{"formula": "CuSeO4", "sg": "C2/c", "case": "absolute temperature 300 K", "xc": "DFT (r2SCAN)", "lattice component of thermal conductivity (κl) [W m⁻¹ K⁻¹]": 5.4, "phonon thermal conductivity of the isotopically pure crystal [W m⁻¹ K⁻¹]": 5.5, "κL at 100 nm grain size [W m⁻¹ K⁻¹]": 3.8, "lattice component of thermal diffusivity [mm²/s]": 2.6, "volumetric heat capacity at constant volume [MJ/(m³ K)]": 2.11, "heat-capacity-weighted relative anharmonic linewidth (% of phonon frequency)": 2.4}
{"formula": "double perovskite TaScCa2O6", "case": "absolute temperature 300 K", "xc": "DFT (r2SCAN)", "phonon thermal conductivity along the a axis [W m⁻¹ K⁻¹]": 5.1, "κph ∥ b [W m⁻¹ K⁻¹]": 4.6, "lattice part of the thermal conductivity along c [W m⁻¹ K⁻¹]": 5.2}
{"formula": "HP-V2O9P2", "case": "absolute temperature 300 K", "xc": "r2SCAN+U", "lattice component of thermal conductivity (κl) [W m⁻¹ K⁻¹]": 7.1, "phonon thermal conductivity of the isotopically pure crystal [W m⁻¹ K⁻¹]": 7.2, "κL at 100 nm grain size [W m⁻¹ K⁻¹]": 4.4, "lattice component of thermal diffusivity [mm²/s]": 3.1, "volumetric heat capacity at constant volume [MJ/(m³ K)]": 2.33, "heat-capacity-weighted relative anharmonic linewidth (% of phonon frequency)": 1.7}
{"formula": "CuSr2O2Cl2", "sg": "I4/mmm", "case": "absolute temperature 300 K", "xc": "DFT (r2SCAN)", "phonon thermal conductivity along the a axis [W m⁻¹ K⁻¹]": 5.6, "κph ∥ b [W m⁻¹ K⁻¹]": 5.6, "lattice part of the thermal conductivity along c [W m⁻¹ K⁻¹]": 1.2}
{"formula": "SrBa3Sb2O9", "sg": "P-1", "case": "absolute temperature 300 K", "xc": "DFT (r2SCAN)", "phonon thermal conductivity along the a axis [W m⁻¹ K⁻¹]": 0.76, "κph ∥ b [W m⁻¹ K⁻¹]": 0.80, "lattice part of the thermal conductivity along c [W m⁻¹ K⁻¹]": 0.81}
{"formula": "MnGeO4", "sg": "Cmmm", "case": "absolute temperature 300 K", "xc": "r2SCAN+U", "lattice component of thermal conductivity (κl) [W m⁻¹ K⁻¹]": 48, "phonon thermal conductivity of the isotopically pure crystal [W m⁻¹ K⁻¹]": 50, "κL at 100 nm grain size [W m⁻¹ K⁻¹]": 25, "lattice component of thermal diffusivity [mm²/s]": 16, "volumetric heat capacity at constant volume [MJ/(m³ K)]": 3.04, "heat-capacity-weighted relative anharmonic linewidth (% of phonon frequency)": 0.75}
{"formula": "SnTb2S5", "sg": "Pbam", "case": "absolute temperature 600 K", "xc": "DFT (r2SCAN)", "lattice component of thermal conductivity (κl) [W m⁻¹ K⁻¹]": 1.9, "phonon thermal conductivity of the isotopically pure crystal [W m⁻¹ K⁻¹]": 1.9, "κL at 100 nm grain size [W m⁻¹ K⁻¹]": 1.5, "lattice component of thermal diffusivity [mm²/s]": 0.96, "volumetric heat capacity at constant volume [MJ/(m³ K)]": 1.93, "heat-capacity-weighted relative anharmonic linewidth (% of phonon frequency)": 4.0}
{"formula": "stannite SnMnCu2S4", "sg": "I-42m", "case": "absolute temperature 300 K", "xc": "DFT (r2SCAN)", "lattice component of thermal conductivity (κl) [W m⁻¹ K⁻¹]": 6.7, "phonon thermal conductivity of the isotopically pure crystal [W m⁻¹ K⁻¹]": 6.7, "κL at 100 nm grain size [W m⁻¹ K⁻¹]": 3.1, "lattice component of thermal diffusivity [mm²/s]": 3.6, "volumetric heat capacity at constant volume [MJ/(m³ K)]": 1.87, "heat-capacity-weighted relative anharmonic linewidth (% of phonon frequency)": 2.2}
{"formula": "inverse spinel Fe2NiO4", "sg": "Imma", "case": "absolute temperature 600 K", "xc": "r2SCAN+U", "lattice component of thermal conductivity (κl) [W m⁻¹ K⁻¹]": 13, "phonon thermal conductivity of the isotopically pure crystal [W m⁻¹ K⁻¹]": 13, "κL at 100 nm grain size [W m⁻¹ K⁻¹]": 7.1, "lattice component of thermal diffusivity [mm²/s]": 3.4, "volumetric heat capacity at constant volume [MJ/(m³ K)]": 3.70, "heat-capacity-weighted relative anharmonic linewidth (% of phonon frequency)": 2.7}
{"formula": "Ca2MnAlSe5", "sg": "Cmc21", "case": "at 300 K", "xc": "DFT (r2SCAN)", "remark": "metallic, and in good metals electrons carry most of the heat; the lattice part leaves out scattering by electrons, so may be too high", "lattice component of thermal conductivity (κl) [W m⁻¹ K⁻¹]": 1.1, "phonon thermal conductivity of the isotopically pure crystal [W m⁻¹ K⁻¹]": 1.1, "κL at 100 nm grain size [W m⁻¹ K⁻¹]": 0.96, "lattice component of thermal diffusivity [mm²/s]": 0.67, "volumetric heat capacity at constant volume [MJ/(m³ K)]": 1.63, "heat-capacity-weighted relative anharmonic linewidth (% of phonon frequency)": 3.8}
{"formula": "Nd2Te3", "sg": "Pnma", "case": "absolute temperature 300 K", "xc": "r2SCAN+rVV10", "lattice component of thermal conductivity (κl) [W m⁻¹ K⁻¹]": 2.0, "phonon thermal conductivity of the isotopically pure crystal [W m⁻¹ K⁻¹]": 2.0, "κL at 100 nm grain size [W m⁻¹ K⁻¹]": 1.5, "lattice component of thermal diffusivity [mm²/s]": 1.6, "volumetric heat capacity at constant volume [MJ/(m³ K)]": 1.25, "heat-capacity-weighted relative anharmonic linewidth (% of phonon frequency)": 1.1}
{"formula": "CdAg2SiTe2Se2", "sg": "Fmm2", "case": "absolute temperature 300 K", "xc": "r2SCAN+rVV10", "phonon thermal conductivity along the a axis [W m⁻¹ K⁻¹]": 0.56, "κph ∥ b [W m⁻¹ K⁻¹]": 0.54, "lattice part of the thermal conductivity along c [W m⁻¹ K⁻¹]": 0.33}
{"formula": "IrGaYO6", "sg": "P-31c", "case": "absolute temperature 300 K", "xc": "DFT (r2SCAN)", "lattice component of thermal conductivity (κl) [W m⁻¹ K⁻¹]": 7.1, "phonon thermal conductivity of the isotopically pure crystal [W m⁻¹ K⁻¹]": 7.2, "κL at 100 nm grain size [W m⁻¹ K⁻¹]": 4.6, "lattice component of thermal diffusivity [mm²/s]": 2.8, "volumetric heat capacity at constant volume [MJ/(m³ K)]": 2.59, "heat-capacity-weighted relative anharmonic linewidth (% of phonon frequency)": 1.8}
{"formula": "Zn2Ba2P3", "sg": "C2/m", "case": "absolute temperature 300 K", "xc": "r2SCAN+rVV10", "lattice component of thermal conductivity (κl) [W m⁻¹ K⁻¹]": 1.3, "phonon thermal conductivity of the isotopically pure crystal [W m⁻¹ K⁻¹]": 1.3, "κL at 100 nm grain size [W m⁻¹ K⁻¹]": 1.0, "lattice component of thermal diffusivity [mm²/s]": 0.82, "volumetric heat capacity at constant volume [MJ/(m³ K)]": 1.61, "heat-capacity-weighted relative anharmonic linewidth (% of phonon frequency)": 4.2}
{"formula": "CdIn4Sb4Se", "sg": "R3m", "case": "at 600 K", "xc": "r2SCAN+rVV10", "phonon thermal conductivity along the a axis [W m⁻¹ K⁻¹]": 2.8, "κph ∥ b [W m⁻¹ K⁻¹]": 2.8, "lattice part of the thermal conductivity along c [W m⁻¹ K⁻¹]": 2.6}
{"formula": "Ti3P-type Ta3Ge", "case": "absolute temperature 600 K", "xc": "DFT (r2SCAN)", "remark": "metallic, and in good metals electrons carry most of the heat; the lattice part leaves out scattering by electrons, so may be too high", "phonon thermal conductivity along the a axis [W m⁻¹ K⁻¹]": 3.3, "κph ∥ b [W m⁻¹ K⁻¹]": 3.3, "lattice part of the thermal conductivity along c [W m⁻¹ K⁻¹]": 4.0}